First-principles data

## monoclinic Na2Cu2HfTe4 (C2/m)
HSE06 hybrid DFT results
unit cell volume: 468.0 Å³
number of atoms in the cell: 18